DFT results

## Ca2SSe in R-3m
PBEsol results
static dielectric constant: 11.9